First-principles data

r2SCAN gives a self-localized hole in BaAl2O(BO3)2 (R32, no. 155) a self-trapping energy of 1.17 eV, a level position above the VBM of 2.62 eV, a structural distortion energy ΔE_dist of 1.45 eV and a barrier height for site-to-site hopping of 0.47 eV.

r2SCAN gives Sc4CuAl12 (Im-3m, no. 229) an interband contribution to ε_2 at 3 eV of 20 and an interband contribution to ε_2 at 5 eV of 9.9.

r2SCAN+rVV10 predicts that TlCeCuSe3 (Cmcm) has a formation energy per atom of -1.16 eV atom⁻¹.

r2SCAN+rVV10 gives Li2CdPuCl8 (P2/m, no. 10) a net magnetic moment μ of 0.33 Bohr magnetons per atom.